{"compound": "CuScGaF7", "space_group": "P-1", "method": "r²SCAN+D4", "net spin moment [Bohr magnetons per atom]": 0.0}
{"compound": "sodium mercury telluride (Na2Hg2Te3)", "space_group": "R-3m, rhombohedral", "method": "optB86b-vdW", "net spin moment [Bohr magnetons per atom]": 0.0}